Computed values

## orthorhombic VPtGa in Cmcm, #63
HSE06 results
magnetic moment per formula unit: 0.00 μB

## monoclinic MnSe5 in P2/m, #10
r2SCAN+rVV10 results
total magnetic moment: 0.00 μB per formula unit

## monoclinic LiCo2O4 in C2/c, #15
r2SCAN+U+rVV10 results
net magnetic moment: 0.00 μB/formula unit

## rhombohedral TlScSe2 in R-3m, #166
r2SCAN+rVV10 results
net moment per formula unit: 0.00 μB

## CsLuF4 in P4/nmm
r2SCAN results
net magnetic moment: 0.00 μB per formula unit

## La2CoRhN in P4/mmm
r2SCAN results
magnetic moment: 0.00 μB/formula unit

## rhombohedral RbFeF6 in R-3m, #166
r2SCAN+rVV10 results
remark: another spin order may be lower
magnetic moment: 3.00 μB per formula unit

## triclinic BiSb7F40 in P-1, #2
rev-vdW-DF2 results
total spin moment: 0.00 μB per formula unit

## monoclinic Mg8Mo16O31N in Cm, #8
r2SCAN+U results
total magnetic moment per formula unit: 5.00 μB

## tetragonal LiNiCrF6 in P42nm, #102
r2SCAN+U results
net magnetic moment: 1.00 μB per formula unit

## tetragonal MnPt in P4/mmm, #123
optB88-vdW results
magnetic moment: 0.00 μB per formula unit

## monoclinic VNi2Se6 in C2/m, #12
HSE12s results
remark: another spin order may be lower
magnetic moment per formula unit: 1.52 μB